Simulation summary

According to DFT (PBE), GeAs2O4F2 (C2/c) has a cell volume (36 atoms) of 710.3 Å³.
According to r2SCAN meta-GGA, Fe5Al (P4/mmm, no. 123) has a volume of the unit cell of 72.12 Å³ and a number of formula units Z of 1.
At the r2SCAN meta-GGA level, Ti4GeC2As (P-6m2) shows a conventional cell volume of 106.4 Å³ and a number of atoms in the cell of 8.
At the HISS level, In2ZnZrN4 (Pm, no. 6) shows a conventional cell volume of 115.1 Å³, a number of atoms in the cell of 8 and a volume per atom of 14.39 Å³.
According to r2SCAN+rVV10, ErPSe4 (P-1, no. 2) has a unit cell volume (Z = 2) of 318.2 Å³.
At the vdW-DF-cx level, delafossite CoPdO2 shows a cell volume (hexagonal axes, 12 atoms) of 122.5 Å³ and a volume per atom of 10.21 Å³.
According to HSE06 hybrid DFT, PbTa2O6 (P4/m, no. 83) has a unit cell volume of 628.2 Å³, a number of atoms in the cell of 45 and a volume per atom of 13.96 Å³.
According to r2SCAN meta-GGA, AuAsSe (Pnma) has a cell volume (12 atoms) of 300.6 Å³.
According to r2SCAN+rVV10, ilmenite-type KSbO3 has a unit-cell volume (hexagonal axes) of 456.0 Å³ and a number of formula units Z of 6.
At the HSEsol level, Ga2Te3 (Cc, no. 9) shows a unit cell volume (Z = 4) of 613.0 Å³.
At the TPSS level, Li5Pd (P-62m, no. 189) shows a unit cell volume of 96.81 Å³, a number of formula units Z of 1 and a volume per atom of 16.14 Å³.
At the PBEsol+D3 level, MgOF (C2/m) shows a cell volume V of 116.8 Å³ and a number of formula units Z of 4.
According to r2SCAN meta-GGA, HfPd6Al (Amm2, no. 38) has a unit cell volume of 728.4 Å³ and a number of atoms in the cell of 48.
At the PET-MAD-S 1.6 (machine-learned potential) level, Y3GaP4 (Pm-3m, no. 221) shows a cell volume V of 177.4 Å³ and a number of formula units Z of 1.
At the HSE06 hybrid DFT level, BaCaMg4Sb4 (Cmmm, no. 65) shows a unit cell volume of 587.8 Å³, a number of atoms in the cell of 20 and a volume per atom of 29.39 Å³.
At the r2SCAN+rVV10 level, TiPt5 (Cmmm, no. 65) shows a unit cell volume (Z = 2) of 179.8 Å³.
According to r2SCAN meta-GGA, NpCm2O5 (R-3m, no. 166) has a unit cell volume (hexagonal axes) of 344.6 Å³, a number of atoms in the cell of 24 and a volume per atom of 14.36 Å³.
According to r2SCAN-L, Pb4HgSe2Te3 (R3m, no. 160) has a cell volume V (hexagonal axes) of 958.5 Å³ and a number of formula units Z of 3.
At the DFT (PBEsol) level, Ag2AuIn (P4/mmm, no. 123) shows a cell volume V of 71.22 Å³ and a number of atoms in the cell of 4.
According to r2SCAN meta-GGA, Rh5Zn (C2/m, no. 12) has a unit cell volume (12 atoms) of 164.0 Å³ and a volume per atom of 13.67 Å³.
According to r2SCAN meta-GGA, MnPdPt4 (C2/m, no. 12) (remark: not the ground state) has a volume of the unit cell (12 atoms) of 181.2 Å³ and a volume per atom of 15.10 Å³.
At the PET-OMat-S+D3(BJ) (machine-learned potential) level, LiTlBr2Cl2 (Cm, no. 8) shows a unit-cell volume of 312.2 Å³ and a number of formula units Z of 2.
At the DFT (PBEsol) level, RuYF6 (R-3m, no. 166) shows a unit-cell volume (hexagonal axes, 24 atoms) of 275.5 Å³.
According to SCAN+rVV10, FeCo2Ga (Fm-3m) has a volume of the conventional unit cell (Z = 4) of 178.4 Å³.